Computed values

r2SCAN+U gives monoclinic WPtCuO6 [Pc] an average spin moment per Cu atom including induced moments of 1 μ_B.

r²SCAN predicts that tetragonal Sn4Fe [I4/mmm] has an average spin moment per Fe atom including induced moments of 1.85 μ_B.

r2SCAN+U predicts that KMnPaO5 [C2/c] has an average spin moment per Mn atom including induced moments of 3 μ_B.

r2SCAN+U gives LiCrGeO4 [Imma] an average spin moment per Cr atom including induced moments of 3 μ_B.

r2SCAN+U gives monoclinic TiMnCaSrO6 [P2_1] an average spin moment per Mn atom including induced moments of 3 μ_B.

r2SCAN+U gives rhombohedral BaNiC2O6 [R-3] an average spin moment per Ni atom including induced moments of 2 μ_B.

r²SCAN gives La3CuAl2O9 [P-3m1] an average spin moment per Cu atom including induced moments of 1.93 μ_B.

r2SCAN+U predicts that orthorhombic CrHoO3 has an average spin moment per Cr atom including induced moments of 3 μ_B.

r2SCAN+U predicts that rhombohedral CrMn4F10 [R-3m] has an average spin moment per Cr atom including induced moments of 4 μ_B.

r²SCAN gives monoclinic ZrMnSrN3 [P2_1/m] an average spin moment per Mn atom including induced moments of 3.17 μ_B.

r²SCAN predicts that MgGeIrO6 [P-31c] has an average spin moment per Ir atom including induced moments of 2.61 μ_B.

r²SCAN predicts that tetragonal Co2MgLaGe2 [P4mm] has an average spin moment per Co atom including induced moments of 0.96 μ_B.